Simulation summary

## hexagonal lanthanum tribromide [P6$_{3}$/m]
r2SCANh results
ΔH$_{f}$: -2.37 eV atom⁻¹
observed: formation enthalpy -218.7 kcal/mol

## In$_{2}$S$_{2}$Se [R-3m]
r2SCAN+D4 results
ΔH$_{f}$: -0.74 eV atom⁻¹

## La$_{3}$Zn$_{2}$In [Cmmm]
r²SCAN results
ΔH$_{f}$: -0.41 eV atom⁻¹

## VMnGa2 [P4/mmm]
r²SCAN results
ΔH$_{f}$: -0.25 eV atom⁻¹

## InSbTe2 [R3m]
r2SCAN+rVV10 results
ΔH$_{f}$: -0.15 eV atom⁻¹

## In$_{3}$Se$_{4}$ [R-3m]
r2SCAN+D3(BJ) results
ΔH$_{f}$: -0.66 eV atom⁻¹

## Ga$_{5}$AlAs$_{2}$Sb$_{4}$ [P3m1]
rSCAN results
remark: doubtful: it includes the strain energy of another functional's geometry
ΔH$_{f}$: -0.28 eV atom⁻¹

## EuUI$_{6}$ [C2/c]
r2SCAN+rVV10 results
ΔH$_{f}$: -1.38 eV atom⁻¹